Task: estimate the DFT-r2SCAN result for WO(P2O7) in Pnma, orthorhombic.
Answer: cohesive energy with spin-orbit coupling 5.61 eV/atom

Q: What does DFT-r2SCAN give for lithium scandium tungstate (LiScW2O8) in C2/c, monoclinic?
A: The cohesive energy with spin-orbit coupling is 6.33 eV/atom.

Q: What does r²SCAN+rVV10 give for C8H16CuN8Pt in P-1, triclinic?
A: The cohesive energy with spin-orbit coupling is 4.42 eV/atom.

Q: What does DFT-r2SCAN give for NaCuHfS3 in P21/m, monoclinic?
A: The cohesive energy with spin-orbit coupling is 4.70 eV/atom.

Task: estimate the DFT-r2SCAN result for MnPt2Cu in P4/mmm, tetragonal.
Answer: cohesive energy with spin-orbit coupling 4.80 eV/atom